{"formula": "Bi2EuO4Br", "sg": "P4/mmm, tetragonal", "xc": "r²SCAN", "vib. entropy (50 K) [J/(mol K)]": 29.6, "vib. entropy (100 K) [J/(mol K)]": 80.8, "vib. entropy (200 K) [J/(mol K)]": 166.4, "vib. entropy (298 K) [J/(mol K)]": 231.2, "vib. entropy (600 K) [J/(mol K)]": 360.0, "vib. entropy (1000 K) [J/(mol K)]": 459.2}